Simulation summary

crystal  space group  functional  result
CaNb2O3(PO4)2  C2/c  r2SCAN  energy above hull 0.0 meV/atom; cohesive energy 6.17 eV/atom; density 3.65 g/cm³
hexagonal MnInO$_{3}$  P6$_{3}$cm  r2SCAN+U  field gradient Vzz (Mn) 4.91 ×10²¹ V/m²; field gradient's asymmetry (Mn) 0.04; quadrupole coupling size (Mn) 39.2 MHz; highest NQR line (Mn) 11.8 MHz
rhombohedral GeSb$_{2}$Te$_{4}$(0001)/SiC(110) (F$\bar{4}$3m) interface  -  r2SCAN+rVV10 with HSE06 band edges  valence offset (film less substrate) 1.38 eV
ErPdAl  P$\bar{6}$2m  r2SCAN  resistivity times mean free path along worst axis 18.2 ×10⁻¹⁶ Ω m²
Ca$_{6}$YSe$_{8}$  Fm$\bar{3}$m  r2SCAN+rVV10  interband ε2 (3 eV) 0.04; interband ε2 (5 eV) 3.6
Co$_{2}$PtNiSi$_{2}$  P$\bar{4}$m2  HSE06  density of states within about 0.2 eV of the Fermi level 0.295 states/eV per atom
BaPtAsO6  P312  r2SCAN  plasma frequency 0.45 eV; rms Fermi velocity 1.03 ×10⁵ m/s; resistivity times mean free path 272 ×10⁻¹⁶ Ω m²; lowest plasma frequency 0.25 eV; highest plasma frequency 0.52 eV; resistivity times mean free path along best axis 210 ×10⁻¹⁶ Ω m²
VNiAs  P$\bar{6}$2m  r2SCAN  plasma frequency 1.69 eV; rms Fermi velocity 1.31 ×10⁵ m/s; resistivity times mean free path 24.5 ×10⁻¹⁶ Ω m²; lowest plasma frequency 1.08 eV; highest plasma frequency 2.50 eV; resistivity times mean free path along best axis 11.5 ×10⁻¹⁶ Ω m²